## orthorhombic Al2GaP3 (Cmc2_1)
SevenNet-l3i5 (machine-learned potential) results
unit cell volume (Z = 4): 500.1 Å³
volume per atom: 20.84 Å³

## trigonal YPr7Cs24Sb16O48 (P-3m1)
r²SCAN results
unit cell volume: 2229 Å³
number of atoms in the cell: 96
volume per atom: 23.22 Å³

## tetragonal SnNbPb2O6 (P4/mmm)
GGA-PBE results
unit cell volume: 141.4 Å³
number of atoms in the cell: 10

## monoclinic ZnSn2PbTe4 (P2/m)
PET-OMat-S (machine-learned potential) results
unit cell volume (8 atoms): 250.6 Å³